ordered Zn0.5Cd0.5Se (space group P-4m2) | PET-OMat-S (machine-learned potential) | volume 26.6 Å3/atom
Mg14ZnMnO16 (space group Pmmm), at 300 K | r2SCAN+U | lattice contribution to the thermal conductivity parallel to a 25 W/(m·K) | b-axis lattice thermal conductivity 25 W/(m·K) | lattice thermal conductivity along the c axis 23 W/(m·K)
P63/mmc WSe2(0001) on P63/mmc InGaO3(0001) | r2SCAN+rVV10 | ideal work of separation 0.30 J/m2 | minimum atom–atom distance between film and substrate 3.20 Å | interfacial dipole -0.19 eV
Ba2Sr4As3O2 (space group I4/mmm) | r2SCAN+rVV10 | n(Ba 5p) per atom summed over filled states 5.9 | centre of gravity of the occupied Ba 5p states with respect to the Fermi energy -12.54 eV | n(As 4s) per atom summed over filled states 1.8 | centre of gravity of the occupied As 4s states with respect to the Fermi energy -8.86 eV | n(As 4p) per atom summed over filled states 4.8 | centre of gravity of the occupied As 4p states with respect to the Fermi energy -0.70 eV
SnTi2S5Se (space group Cm) | r2SCAN+rVV10 | unit cell dimension a 13.41 Å | b 3.532 Å | c lattice constant 8.448 Å | mass density 3.910 g/cm³ | average nearest-neighbor distance ⟨dNN⟩ 2.424 Å | β angle of the conventional unit cell 105.5 deg
CeScSi (space group I4/mmm) | r2SCAN meta-GGA | Bader volume averaged over Ce sites 25.3 Å³ | Bader volume averaged over Sc sites 15.2 Å³ | Bader volume averaged over Si sites 33.1 Å³
ScGa2YN4 (space group Pmm2) | HSE06 hybrid DFT | formation energy per atom -1.00 eV atom⁻¹
K2LiAgSe2 (space group Ibam) | r2SCAN with spin–orbit coupling | valence-band spin splitting 0.00 meV | coefficient α of the SOC-induced valence-band spin splitting 0.00 eV Å | conduction-band spin splitting Δc 0.00 meV | spin-splitting strength α in the conduction band 0.00 eV Å
a-Si0.7Hf0.3O2 on Si | r2SCAN meta-GGA (remark: a learned potential made the glass; this method failed its lab check) | insulator density 3.711 g/cm³ | ε∞ of the gate dielectric 2.463
CsRb2Cd2Cl7 (space group I4/mmm) | HSE06 hybrid DFT | calculated energy band gap 3.90 eV
Ag2Au2SnPbO4 (space group C2), under biaxial strain of +1% in the (001) plane | r2SCAN meta-GGA (remark: without LO-TO splitting) | top zone-centre optical mode 550 cm^-1
BaSrTi2O6 (space group I4mm), (110) surface, ending in BaSrO2 over Ti2O4, from the bulk band edges | r2SCAN meta-GGA | surface electron affinity χ 1.05 eV